Computed values

AgCdO3SV (space group P1, #1) was studied in r2SCAN, where its lowest q = 0 optical phonon frequency ν_opt (minus sign if imaginary) equals 55.02 cm-1.